DFT results

We ran SevenNet-l3i5 (machine-learned potential) on NaPb₂ReO₆ (Fm3̄m) and found that its unit cell volume (40 atoms) is 562.5 Å³ and its volume per atom is 14.06 Å³.

When Rb₂K₂SeS (Pmn2₁) is calculated with MACE-MPA-0 (machine-learned potential), the volume of the unit cell is 419.7 Å³, the number of formula units Z is 2 and the volume per atom is 34.98 Å³.

We ran r2SCAN+rVV10 on CaMgTe₂ (Pmmn) and found that its unit cell volume is 232.2 Å³, its number of atoms in the cell is 8 and its volume per atom is 29.02 Å³.

When Ho₂Fe₆BC₃ (P6̄m2) is calculated with r2SCAN (remark: doubtful: it relaxed to a cell whose proportions differ from the given one's by over 8%), the unit-cell volume (Z = 1) is 126.1 Å³.

We ran PBEsol on Na4AsF (R-3m) and found that its unit cell volume (hexagonal axes, Z = 3) is 364.9 Å³.

When Ti₆GeSi₂ (P6̄2m) is calculated with HSEsol, the conventional cell volume is 137.9 Å³ and the number of atoms in the cell is 9.

When Hg₂Zn₅S₇ (R3m) is calculated with HSE06, the volume of the conventional unit cell (hexagonal axes, Z = 3) is 906.6 Å³ and the volume per atom is 21.59 Å³.

When Cd₄Hg₃S₆Se (R3m) is calculated with r2SCAN, the conventional cell volume (hexagonal axes) is 1102 Å³ and the number of formula units Z is 3.

When LiLu₄MgPt₄Bi₅ (P3m1) is calculated with r2SCAN, the unit cell volume is 370.1 Å³ and the number of atoms in the cell is 15.

We ran bond-order (force field) on wurtzite cadmium selenide and found that its unit cell volume is 110.5 Å³, its number of formula units Z is 2 and its volume per atom is 27.62 Å³.

We ran MS1 on NbRuSi (P6̄m2) and found that its unit cell volume (Z = 1) is 44.04 Å³.

When KMnSb (P4/nmm) is calculated with PET-OMat-S (machine-learned potential), the volume of the unit cell (6 atoms) is 185.4 Å³.

When Ag₂PbTe₃ (Imm2) is calculated with HSE06, the volume of the unit cell (12 atoms) is 416.7 Å³ and the volume per atom is 34.72 Å³.

When AgAl₃ (R3̄m) is calculated with PBE, the cell volume (hexagonal axes, 12 atoms) is 201.4 Å³ and the volume per atom is 16.79 Å³.

We ran GFN1-xTB (tight binding) on InAl₂P₂As (P3m1) and found that its conventional cell volume (6 atoms) is 138.5 Å³.

We ran PBEsol on barium dititanate (BaTi₂O₅) (C2) and found that its cell volume V is 601.9 Å³ and its number of atoms in the cell is 48.

We ran r2SCAN+D4 on rock-salt lanthanum monosulfide (Fm3̄m) and found that its conventional cell volume (8 atoms) is 202.3 Å³ and its volume per atom is 25.29 Å³.

We ran PBE on Cs2AgBiCl6 double perovskite (Fm-3m) and found that its volume of the unit cell is 1312 Å³ and its number of atoms in the cell is 40.

We ran PBE on CdHg₃STe₃ (Pmm2) and found that its cell volume V is 272.6 Å³ and its number of formula units Z is 1.

We ran SCAN+rVV10 on RaSrS2 (R-3m) and found that its conventional cell volume (hexagonal axes) is 375.0 Å³, its number of formula units Z is 3 and its volume per atom is 31.25 Å³.

We ran rigid-ion Morse (force field) on BaSrTi2O6 (Pmm2) (remark: doubtful) and found that its conventional cell volume (10 atoms) is 124.5 Å³.

When Ba₂ZnSi (R3m) is calculated with r2SCAN+SOC, the unit-cell volume (hexagonal axes) is 446.5 Å³, the number of atoms in the cell is 12 and the volume per atom is 37.21 Å³.

When SnAl₃ (Cmmm) is calculated with PBE, the unit cell volume is 158.3 Å³ and the number of atoms in the cell is 8.

We ran PET-OMat-S+D3(BJ) (machine-learned potential) on In₂AlAs₃ (Imm2) and found that its cell volume is 317.1 Å³, its number of formula units Z is 2 and its volume per atom is 26.42 Å³.